the RPA on formation and cohesion (on r²SCAN's orbitals) gives CaLaPt (No. 62) an ACFDT-RPA formation energy of -0.706 eV/atom.
the RPA on formation and cohesion (on r²SCAN's orbitals) predicts that YCuAl (No. 189) has an ACFDT-RPA formation energy of -0.52 eV/atom and a RPA atomization energy per atom of 4.11 eV/atom.